Crystal	Symmetry	Functional	Tuned short-range exact-exchange admixture [%]	Spread Ω of the Wannier function used in the optimal tuning [Å²]
LuMoO4	P-1, No. 2	an optimally tuned hybrid (PBE-based)	24.9	4.99
CaGa3AlThN6	P1, No. 1	an optimally tuned hybrid (PBE-based)	22.2	1.65